Computed values

compound & symmetry & functional & remark & result & measured \\
\hline
SrMoO4 & C2/m & r²SCAN & - & convex hull distance ΔE_hull 100 meV per atom; E_coh per atom 5.80 eV per atom; ρ 3.61 g cm⁻³ & SrMoO4 (scheelite, I41/a): density = 4.662 g/cm³ \\
BaCaTe2 & C2/m & r²SCAN+rVV10 & - & convex hull distance ΔE_hull 45 meV per atom; E_coh per atom 4.34 eV per atom; ρ 4.79 g cm⁻³; formation energy per atom including spin-orbit coupling -1.967 eV per atom & - \\
RaBiO2Br & Cmcm & r²SCAN+rVV10 & - & convex hull distance ΔE_hull 0.0 meV per atom; E_coh per atom 4.41 eV per atom; ρ 7.57 g cm⁻³; formation energy per atom including spin-orbit coupling -2.047 eV per atom & - \\
K2SrPuO4 & P2/m & r²SCAN+U & - & convex hull distance ΔE_hull 0.0 meV per atom; ρ 5.64 g cm⁻³ & - \\
Cs2CO3 & P63/mmc & r²SCAN & - & convex hull distance ΔE_hull 14 meV per atom; E_coh per atom 4.78 eV per atom; ρ 4.19 g cm⁻³ & Cs2CO3 (P21/c): density = 4.24 g/cm³ \\
YAgW2O8 & P-1 & r²SCAN & - & convex hull distance ΔE_hull 51 meV per atom; E_coh per atom 6.23 eV per atom; ρ 7.45 g cm⁻³; formation energy per atom including spin-orbit coupling -2.412 eV per atom & - \\
NaPdH2F8 & P-1 & r²SCAN+rVV10 & - & convex hull distance ΔE_hull 22 meV per atom; E_coh per atom 3.14 eV per atom; ρ 3.34 g cm⁻³ & - \\
OsICl6 & C2/m & r²SCAN+rVV10 & - & convex hull distance ΔE_hull 28 meV per atom; E_coh per atom 2.78 eV per atom; ρ 3.96 g cm⁻³; formation energy per atom including spin-orbit coupling -0.550 eV per atom & - \\
Rb2MnU3O12 & R-3m & r²SCAN+U & - & convex hull distance ΔE_hull 45 meV per atom; ρ 6.08 g cm⁻³ & - \\
Ba3CaCo2O8 & P-3m1 & r²SCAN+U & - & convex hull distance ΔE_hull 33 meV per atom; ρ 5.10 g cm⁻³ & - \\
La5O4F7 & C2 & r²SCAN & - & convex hull distance ΔE_hull 15 meV per atom; E_coh per atom 6.55 eV per atom; ρ 6.01 g cm⁻³ & - \\
AgMgBr3 & P-31m & r²SCAN+rVV10 & - & convex hull distance ΔE_hull 41 meV per atom; E_coh per atom 3.05 eV per atom; ρ 4.69 g cm⁻³ & - \\
Co3MnS4 & P-43m & r²SCAN & - & convex hull distance ΔE_hull 132 meV per atom; E_coh per atom 4.18 eV per atom; ρ 3.87 g cm⁻³ & - \\
Sn2TeI2 & R-3m & r²SCAN+rVV10 & - & convex hull distance ΔE_hull 13 meV per atom; E_coh per atom 2.88 eV per atom; ρ 5.54 g cm⁻³; formation energy per atom including spin-orbit coupling -0.397 eV per atom & - \\
Ca3HoSb3 & Cc & r²SCAN+rVV10 & 4f levels left out & convex hull distance ΔE_hull 0.0 meV per atom; ρ 5.29 g cm⁻³; formation energy per atom including spin-orbit coupling -1.282 eV per atom & - \\
Sr2TiO3F2 & P4/nmm & r²SCAN & - & convex hull distance ΔE_hull 75 meV per atom; E_coh per atom 5.99 eV per atom; ρ 4.58 g cm⁻³ & - \\
K2CeW3O12 & R-3m & r²SCAN & - & convex hull distance ΔE_hull 84 meV per atom; E_coh per atom 6.05 eV per atom; ρ 5.39 g cm⁻³; formation energy per atom including spin-orbit coupling -2.510 eV per atom & - \\
FrAgMgS2 & Cmme & r²SCAN+rVV10 & - & convex hull distance ΔE_hull 0.0 meV per atom; ρ 5.07 g cm⁻³; formation energy per atom including spin-orbit coupling -1.181 eV per atom & - \\
RbKVSe2S & C2/m & r²SCAN+rVV10 & - & convex hull distance ΔE_hull 2 meV per atom; E_coh per atom 3.83 eV per atom; ρ 3.34 g cm⁻³ & - \\
Sr3MgSi2O8 & C2/c & r²SCAN & - & convex hull distance ΔE_hull 0.0 meV per atom; E_coh per atom 6.06 eV per atom; ρ 4.37 g cm⁻³ & - \\
CdVF6 & P-1 & r²SCAN+U & - & convex hull distance ΔE_hull 0.0 meV per atom; ρ 4.19 g cm⁻³ & - \\
HfVSi2O7 & C2 & r²SCAN+U & - & convex hull distance ΔE_hull 48 meV per atom; ρ 5.15 g cm⁻³; formation energy per atom including spin-orbit coupling -3.143 eV per atom & - \\
K3CoCl5 & I4/mcm & r²SCAN+U+rVV10 & - & convex hull distance ΔE_hull 4 meV per atom; ρ 2.45 g cm⁻³ & - \\
SrV2O6 & C222 & r²SCAN & - & convex hull distance ΔE_hull 1 meV per atom; E_coh per atom 5.95 eV per atom; ρ 3.65 g cm⁻³ & - \\